formula; symmetry; theory; remark; result
tetragonal Ca2GdIn9; I4/mmm; SevenNet-l3i5 (machine-learned potential); -; "volume of the conventional unit cell (48 atoms) 1252 Å³; volume per atom 26.08 Å³"
Cs2Ni3BC13Te4; P-6; r2SCAN; -; "volume of the conventional unit cell (Z = 1) 439.1 Å³; volume per atom 19.09 Å³"
InSb-IV; Cmcm; AM05; -; "volume of the conventional unit cell 648.8 Å³; number of formula units Z 12; volume per atom 27.03 Å³"
rhombohedral W4RuNi; R-3m; SevenNet-l3i5 (machine-learned potential); doubtful: it relaxed to a cell whose proportions differ from the given one's by over 8%; volume of the conventional unit cell (hexagonal axes, Z = 3) 309.5 Å³
cubic In2Ge2S7; Fd-3m; r2SCAN; -; volume of the conventional unit cell (88 atoms) 1805 Å³
MoIr3Pt4; I4/mmm; LAK; -; "volume of the conventional unit cell (Z = 2) 246.7 Å³; volume per atom 15.42 Å³"
rock-salt CaS; -; MS2; -; "volume of the conventional unit cell 184.1 Å³; number of atoms in the cell 8"
orthorhombic IrB; Cmcm; r2SCAN; -; "volume of the conventional unit cell (8 atoms) 91.89 Å³; volume per atom 11.49 Å³"
tetragonal Y3Co2B2N3; I4/mmm; r2SCAN; -; volume of the conventional unit cell (Z = 2) 238.0 Å³
orthorhombic BeCd3Se2Te2; Pmm2; TM; -; "volume of the conventional unit cell 224.1 Å³; number of atoms in the cell 8"
tetragonal Ta2RhSi2; P4/mbm; optB88-vdW; -; "volume of the conventional unit cell 150.8 Å³; number of formula units Z 2"
monoclinic SmPO4; P21/c; HSE06; -; "volume of the conventional unit cell 286.1 Å³; number of formula units Z 4"